First-principles data

Q: What does r2SCAN give for a neutral vacancy on the hydrogen sublattice (12-fold site) in hexagonal GdH<sub>3</sub> in P-3c1 (24-atom cell, Gd-rich) (remark: doubtful: it includes the strain energy of another functional's geometry)?
A: The defect formation energy is 0.02 eV.

Q: What does PBEsol give for GaAl<sub>3</sub>N<sub>3</sub>As in Pm (+0.8% uniaxial strain along [100])?
A: The lowest optical phonon at the zone centre (negative if imaginary) is 85.43 cm⁻¹.

Q: What does HSE06 + SOC give for hole transport in Ba<sub>4</sub>ZrTi<sub>3</sub>O<sub>12</sub> in R-3m?
A: The Seebeck coefficient at 900 K (doping 1e+18 per cm³) is 793 μV/K, the Seebeck coefficient at 900 K (doping 1e+19 per cm³) is 594 μV/K, the Seebeck coefficient at 900 K (doping 1e+20 per cm³) is 397 μV/K and the Seebeck coefficient at 900 K (doping 1e+21 per cm³) is 208 μV/K.

Task: estimate the PBEsol result for a (110)-oriented Hf<sub>3</sub>Pd<sub>5</sub> surface in P4/mmm (12.0 Å film).
Answer: work function 4.27 eV

Q: What does r2SCAN+rVV10 give for LiBa<sub>2</sub>AsO in P2<sub>1</sub>/m?
A: The hole mass (along b) is 0.25 m_e, the hole mass (at 2° from c) is 2.4 m_e and the hole mass (at 2° from the normal to the bc plane) is 15 m_e.

Task: estimate the r2SCAN result for Sc<sub>2</sub>Ir<sub>3</sub>Si<sub>5</sub> in Ibam.
Answer: reflectance (450 nm) 44 %, reflectance (550 nm) 42 %, reflectance (633 nm) 44 % and reflectance (650 nm) 44 %

Q: What does EAM (force field) give for Ta<sub>8</sub>Au in I4/mmm?
A: The lowest optical phonon at the zone centre (negative if imaginary) is 59.51 cm⁻¹.

Task: estimate the r2SCAN result for ZrPdGa in Pnma.
Answer: nearest neighbours (Pd–Ga) 2.60 Å and nearest neighbours (Zr–Pd) 2.79 Å

Q: What does r2SCAN give for Y<sub>2</sub>NiIr<sub>3</sub>Ge<sub>4</sub> in P-4m2?
A: The volume is 17.4 Å³/atom.

Q: What does r2SCAN give for a (101)-oriented Ba<sub>2</sub>CuWO<sub>6</sub> surface in I4/mmm (half a layer of Cu termination above BaO<sub>2</sub>)?
A: The filled surface states above valence top is 0.12 eV, the empty surface states below conduction bottom is 0.71 eV and the tensile surface stress averaged over directions is -0.6 N/m.

Task: estimate the r2SCAN result for TlCoUS<sub>3</sub> in Cmcm (at 300 K).
Answer: frequency below which heat is carried (50%) 68 cm-1 and frequency below which heat is carried (90%) 117 cm-1

Q: What does r2SCAN give for Sr2Ag4Ga3Sn in P-4m2?
A: The permittivity at 633 nm (ε1) is -14 and the permittivity at 633 nm (ε2) is 13.

Task: estimate the r2SCAN+rVV10 result for Cs<sub>2</sub>SnAs<sub>2</sub>Se<sub>9</sub> in P2<sub>1</sub>.
Answer: energy above hull 0.0 meV/atom, cohesive energy 3.08 eV/atom, density 4.77 g/cm³ and formation energy with spin-orbit coupling -0.543 eV/atom
When Cs2SnAs2Se9 (monoclinic) is measured, the density is 4.761 g/cm³ (single crystal, X-ray density).

Task: estimate the r2SCAN result for a (110)-oriented A15 Cr<sub>3</sub>Ge surface (half a layer of Cr termination above Cr and Cr and, on the other side, half a layer of Cr termination above Ge).
Answer: mean surface energy 1.77 J/m² and mean tensile surface stress averaged over directions -1.4 N/m

Task: estimate the r2SCAN result for Sc<sub>2</sub>RhIrIn<sub>4</sub> in Amm2.
Answer: electrons per atom (filled shells, Sc 3d) 1.7, band centre from the Fermi level (filled shells, Sc 3d) -2.17 eV, electrons per atom (filled shells, Rh 4d) 8.5, band centre from the Fermi level (filled shells, Rh 4d) -2.50 eV, electrons per atom (filled shells, Ir 5d) 8.2 and band centre from the Fermi level (filled shells, Ir 5d) -2.62 eV

Q: What does SevenNet-l3i5 (machine-learned potential) give for Na substituting for Sc (site 1 of 2) in Sc2S3 in Fddd (1 in 16)?
A: The substitution energy is 4.38 eV.

Q: What does SevenNet-l3i5 (machine-learned potential) give for FeVO<sub>4</sub>-IV?
A: The shear modulus (Hill average) is 56.75 GPa, the Young's modulus (Hill average) is 153.0 GPa, the Poisson's ratio (Hill average) is 0.348, the longitudinal speed of sound in a polycrystal is 7.289 km/s, the transverse speed of sound in a polycrystal is 3.521 km/s and the elastic Debye temperature is 541.1 K.

Task: estimate the r2SCAN result for K<sub>3</sub>BiO<sub>4</sub> in P-1.
Answer: bulk modulus 38 GPa

Task: estimate the r2SCAN result for Ce<sub>3</sub>Pd<sub>6</sub>Sb<sub>5</sub> in Pmmn.
Answer: states at Fermi level with spin-orbit coupling 0.56 per eV per atom

Task: estimate the LDA result for TaW<sub>2</sub>SnS<sub>8</sub> in P3m1 (+2% uniaxial strain along [11-20]).
Answer: density of states within about 0.4 eV of the Fermi level 0.224 states/eV per atom

Task: estimate the r2SCAN result for Au2AgIn in Pmmn.
Answer: elastic constant (C44) 30.4 GPa, elastic constant (C55) 16.1 GPa and elastic constant (C66) 34.5 GPa

Q: What does PET-OMat-S (machine-learned potential) give for ordered Nb<sub>0.5</sub>Ta<sub>0.5</sub>Mo<sub>2</sub> in Cmmm (+3% shear strain between [100] and [001])?
A: The energy relative to the unstrained cell is 5.586 meV/atom and the shear stress is 3.619 GPa.

Task: estimate the r2SCAN result for Sc<sub>2</sub>HfGa<sub>9</sub> in P4/mmm.
Answer: computed band gap 0.00 eV

Task: estimate the HSE06 result for NbCr<sub>3</sub>C<sub>2</sub>N<sub>2</sub> in C2/m.
Answer: energy of formation 0.08 eV/atom